{"compound": "hexagonal NiAs (10-10) contact on wolframite InNbO4 (010)", "method": "r2SCAN+rVV10 with HSE06 band edges", "remark": "this method failed a lab check: a barrier's change between two metals on one substrate", "n-type barrier height [eV]": 1.76, "p-type barrier height [eV]": 3.11}